DFT results

With PBEsol, we obtain for Sr2AuAl [R3m] a density of states within about 0.2 eV of the Fermi level of 0.854 states/eV per atom, a mean Fermi velocity of 3.507 10⁵ m/s, a shear modulus (Hill average) of 9.53 GPa, a Young's modulus (Hill average) of 25.06 GPa, an elastic constant C11 of 55.00 GPa and an elastic constant C12 of 22.04 GPa. With r²SCAN+rVV10, we obtain for BaGeAs2 [I-42d] an electron mass (in the ab plane) of 0.33 m_e and an electron mass (along c) of 0.43 m_e. Calculations on Ba3Np2N6 [#139] with r2SCAN yield a states at the Fermi level per eV per atom of its element (Ba 5d) of 0.063, a states at the Fermi level per eV per atom of its element (Np 6d) of 0.10, a states at the Fermi level per eV per atom of its element (Np 5f) of 0.53 and a states at the Fermi level per eV per atom of its element (N 2p) of 0.42. Calculations on a DyPtP(10-10) slab [#187] (Dy-terminated, with Pt beneath and, on the other side, P-terminated, with Pt beneath) with r2SCAN yield a mean surface energy of 1.82 J/m² and a mean tensile surface stress averaged over directions of 0.8 N/m. With r2SCAN, we obtain for Ba3Pt2 [#164] a mean Bader charge (Ba) of 1.12 e and a mean Bader charge (Pt) of -1.68 e. Calculations on HfTiIr [#74] with r2SCAN yield a states at the Fermi level per eV per atom of its element (Hf 5d) of 0.63, a states at the Fermi level per eV per atom of its element (Ti 3d) of 0.88 and a states at the Fermi level per eV per atom of its element (Ir 5d) of 0.23. With DD-RSH-CAM, we obtain for a Li-on-Zn substitution in ZnInPS [#160] a transition level above valence band (0/-1) of 0.05 eV and a transition level below conduction band (0/-1) of 1.90 eV. Calculations on AgRu2(P2O7)2 [#2] (at 600 kelvin) with r2SCAN yield a lattice thermal conductivity (a) of 1.5 W/(m K), a lattice thermal conductivity (b) of 1.3 W/(m K) and a lattice thermal conductivity (c) of 1.1 W/(m K). With AM05, we obtain for gadolinium sesquioxide [#206] a lattice constant a of 10.739 Å. When it is measured, a = 10.797 Å (C-type (cubic Mn2O3 type)). With r2SCAN, we obtain for In7Ge3 [#164] a volume of 26.4 Å³/atom. With r²SCAN+rVV10, we obtain for NaCrP2Se6 [C2] an electron mass within layers of 1.8 m_e, an electron density of states mass of 1.9 m_e, an effective density of conduction states at 300 K of 6.4e+19 per cm³, a distance to the next conduction band of its spin of 0.44 eV, a distance to the conduction bottom of the other spin of 0.80 eV and a hole mass of 1.9 m_e. With HSE06, we obtain for EuPtBr6 [C2/c] a calculated band gap of 0.97 eV.